Computed values

crystal	space group	system	functional	remark	result
sapphire (Al2O3)	-	C–C defect pair (CO–CAl)	HSE06	the host may rearrange around C_Al–C_O(+4); a level of C_Al–C_O may be missing	transition level (4+/3+) above E_v 1.47 eV; transition level (4+/3+) below E_c 6.64 eV
RbZn2(BO3)Cl2	R32	Zn vacancy (VZn)	HSE06	-	transition level (0/2−) above E_v 2.26 eV; transition level (0/2−) below E_c 3.35 eV
Sr2CaWO6	P21/c	N on O's site, site 4e at 0.27 0.73 0.45	DD-RSH-CAM	further charges may be stable	triple donor level (3+/2+) above E_v 1.80 eV; triple donor level (3+/2+) below E_c 4.20 eV; transition level (2+/−) above E_v 3.08 eV; transition level (2+/−) below E_c 2.92 eV
barium calcium aluminum arsenide (Ba2CaAl2As4)	C2/m	O dopant on an As site (OAs), Wyckoff 4i, at 0.47 0 0.25 in direct coordinates	HSE06	-	donor level (+/0) above E_v 0.82 eV; donor ionization energy (+/0) 0.01 eV
SrGeTeO6	P312	O vacancy (VO)	DD-RSH-CAM	further charges may be stable	double donor level (2+/+) above E_v 3.71 eV; double donor level (2+/+) below E_c 3.47 eV; donor level (+/0) above E_v 4.00 eV; donor ionization energy (+/0) 3.18 eV
platinum fluoride (PtF4)	Fdd2	F self-interstitial (F_i)	r²SCAN with HSE06 band edges	-	donor level (+/0) above E_v 0.65 eV; donor ionization energy (+/0) 2.78 eV; acceptor ionization energy (0/−) 2.02 eV; acceptor level (0/−) below E_c 1.41 eV
orthorhombic perovskite CaZrO3	-	antisite Zr on the Ca sublattice (ZrCa)	HSE06	further charges may be stable	double donor level (2+/+) above E_v 5.24 eV; double donor level (2+/+) below E_c 0.43 eV; donor level (+/0) above E_v 5.33 eV; donor ionization energy (+/0) 0.33 eV
cesium telluride (Cs2Te3)	Cmc2_1	Sb dopant on a Te site (SbTe), 4a site at (0, 0.28, 0.65)	HSE06	-	donor level (+/0) above E_v 0.17 eV; donor ionization energy (+/0) 0.99 eV
ε-Bi2O3	Pccn	F on O's site, site 4c at 0.25 0.25 0.49	DD-RSH-CAM	-	transition level (+/−) above E_v 3.73 eV; transition level (+/−) below E_c 0.22 eV
baddeleyite-type HfO2	-	vacancy–Sc defect pair (VO–ScHf)	PBE0	-	double donor level (2+/+) above E_v 0.62 eV; donor level (+/0) above E_v 4.42 eV; acceptor ionization energy (0/−) 4.91 eV; double acceptor level (−/2−) above E_v 5.97 eV
chalcopyrite BeSiN2	-	Al dopant on a Be site (AlBe)	r²SCAN with HSE06 band edges	-	donor level (+/0) above E_v 4.80 eV; donor ionization energy (+/0) 0.07 eV
ε-Ag2V4O11	C2/m	Cl dopant on an O site (Cl_O), Wyckoff 4i, at 0.18 0 0.02 in direct coordinates	r²SCAN with HSE06 band edges	further charges may be stable	donor level (+/0) above E_v 1.87 eV; donor ionization energy (+/0) 0.03 eV
ordered CdTe0.5Se0.5	P-4m2	vanadium dopant on a Cd site	HSE06	-	donor level (+/0) above E_v 0.75 eV; donor ionization energy (+/0) 0.60 eV
AgGaSiS4	I-4	Sr dopant on an Ag site (SrAg)	HSE06	further charges may be stable	transition level (+/−) above E_v 2.98 eV; transition level (+/−) below E_c 0.58 eV; transition level (−/3−) above E_v 3.28 eV; transition level (−/3−) below E_c 0.28 eV
Lu6Ge4O17	P2/c	Sb dopant on a Ge site (SbGe), at (x, y, z) = (0.28, 0.08, 0.23), Wyckoff 4g	r²SCAN with HSE06 band edges	further charges may be stable	transition level (+/−) above E_v 3.38 eV; transition level (+/−) below E_c 1.99 eV
Na3Tm2InSe6	C2/m	Na on Tm's site	r²SCAN+rVV10 with HSE06 band edges	4f levels left out	double acceptor level (−/2−) above E_v 0.70 eV; double acceptor level (−/2−) below E_c 1.50 eV